Simulation summary

Crystal  Space group  System  Method  Remark  Result
PtIrI6Br  P312  -  r²SCAN+rVV10  -  m* of holes parallel to the (001) plane 0.57 m0; hole effective mass along the c axis 0.37 m0
Cs₂RbIrBr₆ (cesium rubidium iridium bromide)  Fm3̄m, No. 225  -  r²SCAN+rVV10  -  Br 4p PDOS per atom integrated over occupied states 5.5; centroid of the occupied Br 4p PDOS (E_VBM = 0) -2.29 eV
AlSiCN  Pmc2₁, No. 26  -  r2SCAN  -  magnetic moment 0.00 μB per atom
RbNa₂CrO₄ (rubidium sodium chromium oxide)  P2₁/m, No. 11  -  r²SCAN+U  without LO-TO splitting  top zone-centre optical mode 848 cm^-1
SrZr₄(AsO₄)₆  R3̄, No. 148  -  r²SCAN shifted to the HSE06 gap  -  refractive index in the long-wavelength limit 1.71; high-frequency relative permittivity 2.91; refractive index at a wavelength of 589 nm 1.73; zero-frequency electronic birefringence Δn(0) 0.010; optical birefringence at 589 nm 0.010; constringence 46
GdLuO₃ (gadolinium lutetium oxide)  Pnma, No. 62  (100) surface, top layer 2 O, then GdO, from the bulk band edges  HSE06  -  surface ionisation energy 6.50 eV
Fe2IrPd2Pt2  C2/m  -  r2SCAN  -  average Bader volume of Fe 10.1 Å^3; average Bader volume of Ir 17.5 Å^3; average Bader volume of Pd 14.7 Å^3; average Bader volume of Pt 16.7 Å^3
LiAg₂AuBr₆ (lithium silver gold bromide)  P1, No. 1  -  r²SCAN+rVV10  -  electric field gradient (EFG) V_zz at lithium nuclei -0.141 ×10²¹ V/m²; Li NQCC (absolute value) 0.136 MHz; frequency of the uppermost Li NQR line 0.068 MHz
La6Zn23Ge  Fm-3m  -  r2SCAN  -  reflectivity for light of wavelength 450 nm 63 %; reflectivity for light of wavelength 550 nm 65 %; reflectivity for light of wavelength 633 nm 63 %; reflectivity for light of wavelength 650 nm 63 %
Sn3S4  C2/m  -  strained cells' levels (r²SCAN, without spin-orbit coupling)  -  DP constant for holes 2.4 eV
kurnakovite (MgB₃O₃(OH)₅·5H₂O)  -  -  r²SCAN+rVV10  -  band gap pressure coefficient 123 meV/GPa; calculated hydrostatic deformation potential of the gap (dE_g/dlnV) -5.33 eV; calculated rate of change of the minimum vertical gap with the natural logarithm of volume -5.83 eV; bulk modulus (K) 43.2 GPa
K₂CaP₂O₆  C2/m, No. 12  -  r2SCAN  -  CBM effective mass 0.72 m0
AgRhS2  R3m  -  r2SCAN  -  spontaneous electric polarisation (P_s) 13.2 μC/cm²; upper-bound estimate of the polarization reversal barrier E_b 63.1 meV atom⁻¹; polar double-well depth (upper bound) -38.1 meV atom⁻¹; upper bound on the ideal switching field 137 MV/cm; E_nonpolar − E_polar -38.1 meV atom⁻¹
La₆OsCl₁₀ (lanthanum osmium chloride)  P1̄, No. 2  -  HSE06  -  calculated smallest direct gap 0.72 eV; calculated band gap including spin-orbit coupling 0.65 eV; calculated E_g^dir (with SOC) 0.74 eV
Sc-Hf-Fe compound ScHfFe₄  F4̄3m, No. 216  -  r2SCAN  -  Drude plasma energy ħΩ_p 3.32 eV; square root of the mean-square Fermi velocity 4.06 ×10⁵ m/s; electrical resistivity times electron MFP 20.8 ×10⁻¹⁶ Ω m²; transport spin polarisation 54 %
Pt3Cu2In  Cmmm  -  r2SCAN  -  volume-specific absorption cross-section σ_abs/V of a small sphere in H₂O (400–700 nm) 17 μm²/μm³; volume-specific absorption cross-section σ_abs/V of a small sphere in H₂O (700–1350 nm) 5.8 μm²/μm³